formula  space group  theory  energy spacing of the two uppermost valence bands [eV]
Cu2SiS3  Fdd2  DFT-r2SCAN  0.14
IrI3  R-3  r²SCAN+rVV10  0.11
Cd(OH)Cl  P6_3mc  r²SCAN+rVV10  0.00
C8H16LiNO  P-1  r²SCAN+rVV10  0.44
Rb3CeSm3S8  R-3m  r²SCAN+rVV10  0.00
NaPb2InCl8  P2/m  r²SCAN+rVV10  0.29
YAgF4  I41/amd  DFT-r2SCAN  0.00
In3PO4  P6_3  DFT-r2SCAN  0.49